{"compound": "CoS3TiTl", "space_group": "P21/m", "method": "r²SCAN", "E_above_hull [meV atom⁻¹]": 0.0, "cohesive energy per atom [eV per atom]": 4.39, "ρ [g/cc]": 5.44, "formation energy per atom including spin-orbit coupling [eV per atom]": -0.971}
{"compound": "NaBS2", "space_group": "R-3c", "method": "r²SCAN", "E_above_hull [meV atom⁻¹]": 3, "cohesive energy per atom [eV per atom]": 4.20, "ρ [g/cc]": 1.99}
{"compound": "TlMn(BO3)2", "space_group": "P-1", "method": "r2SCAN+U", "E_above_hull [meV atom⁻¹]": 19, "ρ [g/cc]": 6.06, "formation energy per atom including spin-orbit coupling [eV per atom]": -2.061}
{"compound": "Cl6InKSr", "space_group": "P-31c", "method": "r2SCAN+rVV10", "E_above_hull [meV atom⁻¹]": 38, "cohesive energy per atom [eV per atom]": 3.61, "ρ [g/cc]": 2.74}
{"compound": "Cu3S8Tl3V2", "space_group": "C2", "method": "r²SCAN", "E_above_hull [meV atom⁻¹]": 0.0, "cohesive energy per atom [eV per atom]": 3.92, "ρ [g/cc]": 5.14, "formation energy per atom including spin-orbit coupling [eV per atom]": -0.708}
{"compound": "CaMn3O15Si5Zn", "space_group": "P-1", "method": "r2SCAN+U", "E_above_hull [meV atom⁻¹]": 2, "ρ [g/cc]": 3.70}
{"compound": "Ho2Se3 (diholmium triselenide)", "space_group": "Fddd", "method": "r2SCAN+rVV10", "remark": "4f levels left out", "E_above_hull [meV atom⁻¹]": 0.0, "ρ [g/cc]": 6.76}
{"compound": "C9H12O3", "space_group": "P-1", "method": "r2SCAN+rVV10", "E_above_hull [meV atom⁻¹]": 144, "cohesive energy per atom [eV per atom]": 4.75, "ρ [g/cc]": 1.41}